Computed values

* In2Au4Ba (I4/mcm): HSE06 hybrid DFT calculated band gap 0.00 eV